Simulation summary

formula; space group; system; method; Sommerfeld coefficient γ [mJ/(mol K²)]
ordered Ta1.5Nb0.5WCu; No. 25; -; PBEsol+DMFT; 9.748
TaRh; Cmcm; -; PBEsol+DMFT; 3.330
MnFeNi; No. 44; -; PBEsol+DMFT; 28.497
ZnNiSb2; No. 164; same cell size and shape as AuNiSb2; PBEsol+DMFT; 4.164
MgLa2CoCd; P4/mmm; -; PBEsol+DMFT; 9.215
Ti2VSi2Ge; No. 65; -; PBEsol+DMFT; 10.002
CoNi; P-6m2; -; PBEsol+DMFT; 37.70
CuIrI6; No. 12; -; PBEsol+DMFT; 17.872
Ti6As2O; No. 12; -; PBEsol+DMFT; 20.214
Nb2Co7; -; (001)-cut slab, thickness of about 12 Å, with substitution of the outermost Co by Ru; PBEsol+DMFT; 44.127
TaTi2MoP4; Pmm2; -; PBEsol+DMFT; 22.352
VRu2WN4; No. 156; -; PBEsol+DMFT; 17.952
ordered HfZrMo0.5W0.5Ir; No. 115; -; PBEsol+DMFT; 9.988
Ti2Br5I; Amm2; -; PBEsol+DMFT; 39.112
VMoB2; No. 2; -; PBEsol+DMFT; 5.328
V4CN3; No. 10; same cell size and shape as Nb4CN3; PBEsol+DMFT; 21.440